Calculated properties

| compound | symmetry | case | functional | remark | result | measured |
|---|---|---|---|---|---|---|
| AuMg$_{2}$GaO$_{4}$ | No. 121 | - | MACE-MPA-0 (machine-learned potential) | without LO-TO splitting | top optical phonon 579 cm⁻¹ | - |
| ZnMnAsO$_{6}$ | No. 163 | T = 600 K | r²SCAN+U | metallic, and in good metals electrons carry most of the heat; the lattice part leaves out scattering by electrons, so may be too high | lattice thermal conductivity within one 100 nm grain (a) 2.7 W/(m K); lattice thermal conductivity within one 100 nm grain (b) 2.7 W/(m K); lattice thermal conductivity within one 100 nm grain (c) 1.9 W/(m K) | - |
| SrY$_{2}$O$_{4}$ | No. 62 | La dopant on a Sr site (LaSr) | r²SCAN with HSE06 band edges | further charges may be stable | unpaired electrons (charge +1) 0.00; unpaired electrons (charge 0) 1 | - |
| Cd(0001)/HfO$_{2}$(101) (tetragonal zirconia structure) | - | - | r²SCAN+rVV10 | this method failed a lab check: a work of adhesion's change between two substrates | work of separation 0.49 J/m²; work of adhesion (at most twice the metal's surface energy) 0.49 J/m² | - |
| C$_{7}$H$_{8}$N$_{2}$O$_{3}$S | No. 2 | - | r²SCAN+rVV10 shifted to the HSE06 gap | - | refractive index at long wavelengths 1.78; electronic permittivity 3.15; refractive index at 589 nm 1.82; birefringence at long wavelengths 0.346; birefringence at 589 nm 0.388; Abbe number 25 | - |
| Sr$_{3}$Ga$_{2}$O$_{6}$ | No. 139 | - | r²SCAN | without LO-TO splitting | top optical phonon 651 cm⁻¹ | - |
| C49 ZrSi$_{2}$ | - | - | vdW-DF3-opt2 | - | bulk modulus 129 GPa | - |
| Ag$_{2}$CdSe$_{4}$ | No. 88 | - | LAK | doubtful: it includes the strain energy of another functional's geometry | energy of formation -0.07 eV per atom | - |
| SC16 GaAs | Pa-3 | at 600 K | r²SCAN | - | frequency below which heat is carried (50%) 46 cm-1; frequency below which heat is carried (90%) 118 cm-1 | - |
| Ca3IrSi3 | Cmcm | (021) surface | r²SCAN | - | surface energy 0.98 J/m² | - |
| B3 BeS | - | - | evGW0 from r²SCAN | - | least direct gap by evGW0 7.86 eV | - |
| Li$_{2}$TeO$_{4}$ | No. 91 | - | r²SCAN | - | mean on site force constant (Li) 64 N/m; mean on site force constant (Te) 765 N/m; mean on site force constant (O) 240 N/m | - |
| Nb3CrGa2C2 | P3m1 | - | r²SCAN | - | magnon bandwidth 294 meV | - |
| Bi$_{4}$Ru$_{6}$O$_{19}$ | No. 1 | - | r²SCAN | - | mean electron mass 9.50 electron masses | - |
| FrAsBrF$_{3}$ | No. 12 | - | r²SCAN | - | energy above hull 0.0 meV/atom; density 4.88 g/cm³; formation energy with spin-orbit coupling -2.210 eV/atom | - |
| (010) Ba$_{4}$FeRuO$_{8}$ surface | No. 65 | Ba$_{2}$O$_{2}$-terminated, with FeRuO$_{4}$ beneath, from the bulk band edges | HSE06 | - | surface ionization energy 3.75 eV | - |
| HfTi$_{2}$B$_{6}$ | No. 191 | - | PBEsol | - | energy of formation -1.09 eV per atom | - |
| Pd$_{3}$P$_{2}$Se$_{6}$S$_{2}$ | No. 164 | - | r²SCAN + spin-orbit coupling | The undoped crystal's own electrons and holes change the coefficient by 10 μV/K or more up to 10¹⁸ per cm³ at 900 K, and the second set's often at heavier doping and lower temperature too. Those values hang on the gap, and on giving electrons and holes the same relaxation time. r2SCAN usually makes a gap too narrow. HSE06 gives these bands a gap of 2.07 eV | undoped conductivity over relaxation time (a, 900 K) 0.0028 ×10¹⁸ per Ω m s; undoped conductivity over relaxation time (c, 900 K) 0.00088 ×10¹⁸ per Ω m s | - |
| zircon ErVO$_{4}$ | - | - | BEEF-vdW | - | lattice constant a 7.159 Å; lattice constant c 6.307 Å | a = 7.103, c = 6.305 Å (zircon) |
| Sc$_{2}$MgPd$_{4}$Al | No. 166 | - | r²SCAN | - | shear modulus 40.0 GPa; Young's modulus 108 GPa; Poisson ratio 0.36; density 7.18 g/cm³; hydrostatic bulk modulus 125 GPa; universal anisotropy index 0.66 | - |
| CaAlGa$_{3}$O$_{7}$ | No. 15 | configurationally random alloy | r²SCAN | - | volume 13.2 Å³ per atom | - |
| HfMoGe | No. 62 | (010)-plane biaxial strain: -0.5% | SevenNet-0 (machine-learned potential) | - | volume 17.4 Å³ per atom | - |
| NaCeMnWO6 | R3m | - | r²SCAN+U shifted to the HSE06 gap | - | refractive index at 589 nm (across c) 2.23; refractive index at 589 nm (along c) 2.27 | - |
| Pnma SrY2O4(001) on F-43m BeSe(100) | - | - | r²SCAN+rVV10 | - | work of separation 0.301 J/m²; shortest distance across 2.97 Å; interface dipole 0.0503 eV | - |
| VRu$_{2}$Ir$_{6}$ | No. 12 | - | r²SCAN | - | unscreened plasma energy of free electrons 5.53 eV; least unscreened plasma energy over polarisations 5.22 eV; plasmonic quality −ε1/ε2 at 633 nm 0.44; sunlight absorbed by an opaque piece 24 %; daylight through a 10 nm film 8 %; width of hyperbolic range 0.00 eV | - |
| Cs2Y2US6 | C2/m | - | r²SCAN+rVV10 | - | mean Bader charge (Cs) 0.82 e; mean Bader charge (Y) 2.03 e; mean Bader charge (U) 2.14 e; mean Bader charge (S) -1.31 e | - |
| tetragonal SiS2 | I-42d | - | HLE17 | - | calculated band gap 3.96 eV | - |
| MoRu$_{5}$ | No. 65 | - | PBEsol | - | volume 13.7 Å³ per atom | - |
| Ba$_{3}$CoTa$_{2}$O$_{9}$ | No. 164 | - | r²SCAN+U | - | sizes of spin moments (with spin-orbit coupling, Co) 2.65 μB | - |
| Y$_{2}$Ir$_{4}$InSn$_{3}$ | No. 115 | - | r²SCAN | - | interband ε2 (0.5 eV) 58; interband ε2 (0.75 eV) 39; interband ε2 (1 eV) 26; interband ε2 (1.25 eV) 22; interband ε2 (1.5 eV) 18; interband ε2 (2 eV) 16 | - |
| ordered CdS$_{0.75}$Te$_{0.25}$ | No. 8 | under uniaxial strain of -1.5% in the [100] direction, other dimensions fixed | PBEsol | - | energy relative to the unstrained cell 1.475 meV/atom; uniaxial stress, positive in tension -1.177 GPa | - |
| trigonal Pt2AuTe3 | P-3m1, no. 164 | - | r²SCAN | - | states at Fermi level with spin-orbit coupling 0.38 per eV per atom | - |